Calculated properties

formula  space group  theory  result
ScCu2Al  Fm-3m  DFT (PBE)  volume of the unit cell (Z = 4) 239.7 Å³
LaYO3  P3m1  DFT (PBEsol)  volume of the unit cell 73.12 Å³; number of atoms in the cell 5; volume per atom 14.62 Å³
RbHoO2  R-3m  DFT (r2SCAN)  volume of the unit cell (hexagonal axes) 201.6 Å³; number of atoms in the cell 12
Ta2CuAs4  P-4m2  MACE-MPA-0 (machine-learned potential)  volume of the unit cell 120.2 Å³; number of atoms in the cell 7; volume per atom 17.16 Å³
Al4PAs3  R3m  DFT (LDA)  volume of the unit cell (hexagonal axes) 521.3 Å³; number of formula units Z 3
Y2Ni2Ge  C2/c  DFT (r2SCAN)  volume of the unit cell 362.6 Å³; number of atoms in the cell 20
K2Zr3Pd9P7  P-6  r2SCAN+rVV10  volume of the unit cell 344.8 Å³; number of atoms in the cell 21; volume per atom 16.42 Å³
PbTiO3  Pbam  r2SCANh  volume of the unit cell (20 atoms) 244.4 Å³
Be2SnZn2Te5  Imm2  DFT (r2SCAN)  volume of the unit cell 565.1 Å³; number of atoms in the cell 20
LaNiAl  P-6m2  rSCAN  volume of the unit cell (3 atoms) 65.81 Å³; volume per atom 21.94 Å³
bcc In  -  DFT (r2SCAN)  volume of the unit cell (2 atoms) 52.58 Å³
AgCl3  C2  DFT (PBE)  volume of the unit cell 501.1 Å³; number of formula units Z 4
RbScH4  I-4m2  DFT (PBE)  volume of the unit cell (12 atoms) 198.5 Å³
Cs2MgCd2Te4  Pnma  r2SCAN+rVV10  volume of the unit cell 1372 Å³; number of atoms in the cell 36
TiVNi6  Cmmm  DFT (PBEsol)  volume of the unit cell (Z = 2) 176.6 Å³; volume per atom 11.04 Å³
FeNi2Pt  P42/mmc  r2SCAN+rVV10  volume of the unit cell (Z = 2) 96.88 Å³